{"compound": "Pd₈NiPt", "space_group": "No. 65", "method": "optB86b-vdW+SOC", "density of states within about 0.4 eV of the Fermi level [states/eV per atom]": 1.598, "largest spin moment on one atom [μB]": 0.782, "largest orbital moment on one atom, in size [μB]": 0.118}
{"compound": "Co₃Sn₇", "space_group": "No. 229", "system": "neutral Sn monovacancy (V_Sn) (7-fold site), 40-site supercell", "method": "AM05", "density of states within about 0.4 eV of the Fermi level [states/eV per atom]": 0.477}